defect chalcopyrite Ga2CdSe4 by G0W0@r2SCAN (with r2SCAN's spin-orbit coupling added) => computed least direct gap by G0W0 with spin-orbit coupling 2.63 eV, computed excess of the least direct gap over the band gap by G0W0 with spin-orbit coupling 0.00 eV
Sc2CaO4 (Pnma) by G0W0@r2SCAN => computed least direct gap by G0W0 with spin-orbit coupling 6.10 eV, computed excess of the least direct gap over the band gap by G0W0 with spin-orbit coupling 0.00 eV
HgCsSbTe3 (Cc) by G0W0@r2SCAN (with r2SCAN's spin-orbit coupling added) => computed least direct gap by G0W0 with spin-orbit coupling 1.47 eV, computed excess of the least direct gap over the band gap by G0W0 with spin-orbit coupling 0.18 eV
SnS2 (R-3m) by G0W0@r2SCAN (with r2SCAN's spin-orbit coupling added) => computed least direct gap by G0W0 with spin-orbit coupling 2.45 eV, computed excess of the least direct gap over the band gap by G0W0 with spin-orbit coupling 0.21 eV